Task: estimate the r²SCAN result for La3TiAl2O9 (space group P-3m1, No. 164).
Answer: net magnetic moment μ 0.07 μ_B/atom

Q: What does r2SCAN+U+rVV10 give for Sr2MnBr6 (space group P21/c, No. 14)?
A: The AFM–PM transition temperature TN is 1.3 K, the molecular-field ordering temperature is 2.3 K and the ΘCW is -4.0 K.

Q: What does r2SCAN+rVV10 give for Pm-3m RuAl(100)/P41212 TeO2(101) (remark: this method failed a lab check: work of separation)?
A: The work of separation is 2.30 J/m^2.

Task: estimate the r2SCAN+rVV10 result for Ca5LaTe6 (space group C2/m).
Answer: rigidity modulus 27.4 GPa, Young's modulus 68.2 GPa, Poisson's ratio 0.24, density 4.76 g/cm^3, K 44.4 GPa and universal anisotropy factor AU 1.0

Task: estimate the r2SCAN+rVV10 result for WSeS on Sb2Te3.
Answer: interfacial binding energy (Eb) 15.75 meV Å⁻², d_interlayer 3.514 Å and interfacial dipole step ΔV 0.052 eV

Q: What does PBEsol+SOC give for ferric iodide (space group P-31m, No. 162)?
A: The net magnetic moment μ is 1.13 μ_B/atom.

Q: What does HSE06 with spin–orbit coupling give for electron carriers in reidite (zirconium orthosilicate) (space group I41/a, No. 88) (remark: The electrons are so heavy that they may hop rather than move in bands, which the calculation assumes)?
A: The Seebeck coefficient (1e+18 cm⁻³ doping, 900 K) is -881 μV/K, the Seebeck coefficient (1e+19 cm⁻³ doping, 900 K) is -682 μV/K, the Seebeck coefficient (1e+20 cm⁻³ doping, 900 K) is -484 μV/K and the Seebeck coefficient (1e+21 cm⁻³ doping, 900 K) is -285 μV/K.

Task: estimate the r²SCAN result for Mg2Ag2Zn (space group C2/m, No. 12).
Answer: ε2^inter(0.5 eV) 54, ε2^inter(0.75 eV) 15, ε2^inter(1 eV) 8.6, ε2^inter(1.25 eV) 10, ε2^inter(1.5 eV) 16 and ε2^inter(2 eV) 20

Q: What does r2SCAN+rVV10 give for Ba2GeTe2S2 (space group P21/m)?
A: The Vzz(Ge) is 1.69 ×10²¹ V/m², the EFG asymmetry parameter η at the Ge site is 0.10, the magnitude of the Ge quadrupole coupling constant is 8.02 MHz, the highest-frequency Ge NQR line is 1.34 MHz, the Vzz(S) is 13.2 ×10²¹ V/m² and the EFG asymmetry parameter η at the S site is 0.05.

Q: What does r²SCAN give for AgAu5Sb6 (space group C2/m)?
A: The shortest Au–Sb bond length is 2.77 Å and the shortest Ag–Sb bond length is 2.90 Å.

Q: What does r2SCAN+rVV10 give for BaSrCa2Se4 (space group P2/m, No. 10) (at 300 kelvin)?
A: The lattice thermal conductivity κL in the a direction is 5.2 W/m·K, the phonon thermal conductivity along b is 5.9 W/m·K and the c-axis lattice thermal conductivity is 5.3 W/m·K.

Task: estimate the r2SCAN+rVV10 result for Ra3PbS4 (space group Pmmm, No. 47).
Answer: average volume per atom 33.3 Å3/atom